Calculated properties

Formula; Space group; Theory; Remark; Result
Al2RhO5; C2/c; r²SCAN; -; "unit cell volume 302.4 Å³; number of formula units Z 4"
Cd2TeSe; P-4m2; HSE06+D3; -; "cell volume 122.0 Å³; number of atoms in the cell 4"
In4P3Sb; P-43m; PET-OMAD-S (machine-learned potential); -; unit-cell volume (8 atoms) 220.0 Å³
antiperovskite Mn3ZnN; Pm-3m; r²SCAN; doubtful: two programs disagree under PBEsol; volume of the unit cell (5 atoms) 61.74 Å³
Fr2MgF4; I4/mmm; GGA-PBEsol; -; conventional cell volume (14 atoms) 268.5 Å³
SiAs; I4mm; r²SCAN; -; "unit cell volume 74.02 Å³; number of atoms in the cell 4; volume per atom 18.51 Å³"
silver tin antimonide (AgSnSb); Ima2; HSE; -; unit cell volume (Z = 4) 288.6 Å³
Cu2Ag4GaSn intermetallic; Amm2; PET-OMat-S (machine-learned potential); -; "volume of the conventional unit cell 270.5 Å³; number of atoms in the cell 16"
cesium indium scandium sulfide (Cs2InScS4); P-3m1; r2SCAN-L; -; "cell volume V (8 atoms) 210.1 Å³; volume per atom 26.26 Å³"
rock-salt SnTe; -; GGA-PBEsol; -; "cell volume 247.1 Å³; number of formula units Z 4"
Pt3Se4S2; R3; r2SCAN+D3(BJ)-ATM; doubtful: it relaxed to a cell whose proportions differ from the given one's by over 8%; "cell volume (hexagonal axes) 559.0 Å³; number of atoms in the cell 27"
nickel ruthenium beryllium phosphide (Ni2Ru3Be4P); R-3m; r²SCAN; -; unit-cell volume (hexagonal axes, 30 atoms) 309.6 Å³